Calculated properties

r2SCAN+rVV10 gives LiCl (space group F-43m) a magnetic moment of 0.00 μB per atom.
r²SCAN predicts that Ti2WAl (space group P4/mmm) has a magnetic moment of 0.00 μB per atom.